Computed values

| Formula | Method | Remark | Harmonic Allen-Feldman heat conductivity at room temperature [W m-1 K-1] | D_th at room temperature [mm²/s] |
|---|---|---|---|---|
| melt-quenched amorphous GeTeSe (atomic ratio Ge:Te:Se = 50:20:30) | r2SCAN+rVV10 | a learned potential made the glass; this method failed its lab check; its conductivities tend to be low | 0.183 | 0.130 |